First-principles data

DFT (r2SCAN) run on SrBe2SiO5 in P31c finished: volume of the conventional unit cell (Z = 2) = 174.6 Å³, volume per atom = 9.700 Å³
HSEsol run on Ba2SbI in Fm-3m finished: volume of the conventional unit cell = 595.7 Å³, number of atoms in the cell = 16
r²SCAN+rVV10 run on Si(CN2)2 in Pn-3m finished: volume of the conventional unit cell = 292.3 Å³, number of formula units Z = 2, volume per atom = 20.88 Å³
r²SCAN+U+rVV10 run on ZrMoO2F6 in Amm2 finished: volume of the conventional unit cell (Z = 2) = 251.8 Å³, volume per atom = 12.59 Å³
PET-MAD-S 1.6 (machine-learned potential) run on Mg2CdZnS4 in Cm finished: volume of the conventional unit cell = 360.5 Å³, number of formula units Z = 2
DFT (r2SCAN) run on Au2AgCu2Zn2 in C2/m finished: volume of the conventional unit cell = 205.2 Å³, number of formula units Z = 2, volume per atom = 14.65 Å³
PET-OMat-S (machine-learned potential) run on MnPt5Co6 in Cmmm finished: volume of the conventional unit cell (Z = 2) = 299.9 Å³
HSE06+D3 run on InI in Pnma finished: volume of the conventional unit cell = 275.1 Å³, number of formula units Z = 4
r²SCAN+U run on Li3Cr2O5 in P1 finished: volume of the conventional unit cell = 169.6 Å³, number of formula units Z = 2, volume per atom = 8.480 Å³
MACE-MPA-0 (machine-learned potential) run on Au4Li4Ge in I4/mmm finished: volume of the conventional unit cell = 308.1 Å³, number of atoms in the cell = 18
DFT (r2SCAN) run on CeFeGe2 in Cmcm finished: volume of the conventional unit cell (16 atoms) = 290.7 Å³
hybrid DFT (HSE06) run on AgZn2InSe4 in I-42m finished: volume of the conventional unit cell (16 atoms) = 409.1 Å³, volume per atom = 25.57 Å³
r²SCAN+SOC run on Ba2Au in P-3m1 finished: volume of the conventional unit cell = 151.3 Å³, number of formula units Z = 1
DFT (r2SCAN) run on Zr8C4O in P-4m2 finished: volume of the conventional unit cell = 205.9 Å³, number of atoms in the cell = 13
DFT (LDA) run on CaAg5In in I-4m2 finished: volume of the conventional unit cell = 263.1 Å³, number of formula units Z = 2
DFT (r2SCAN) run on PdAg2S in Cmcm finished: volume of the conventional unit cell (16 atoms) = 278.2 Å³, volume per atom = 17.39 Å³
DFT (LDA) run on Sn7Ge6Pb2Si in Pm finished: volume of the conventional unit cell = 450.6 Å³, number of formula units Z = 1
DFT (LDA) run on LiZn3 in P63/mmc finished: volume of the conventional unit cell = 101.8 Å³, number of formula units Z = 2
SCAN+rVV10 run on Sc4TiMnNi6 in P-3m1 finished: volume of the conventional unit cell = 170.7 Å³, number of atoms in the cell = 12
WC run on cubic PbTiO3 finished: volume of the conventional unit cell = 60.26 Å³, number of formula units Z = 1
DFT (r2SCAN) run on Hf3C2P in P63/mmc finished: volume of the conventional unit cell = 170.9 Å³, number of atoms in the cell = 12
r²SCAN+D3(BJ) run on Sc6S2Se2Te5 in C2/m finished: volume of the conventional unit cell (Z = 2) = 814.0 Å³
DFT (r2SCAN) run on Al2S2Se in Imm2 finished: volume of the conventional unit cell = 229.1 Å³, number of formula units Z = 2
DFT (r2SCAN) run on Pr2RuZn4 in P4/nmm finished: volume of the conventional unit cell = 273.1 Å³, number of formula units Z = 2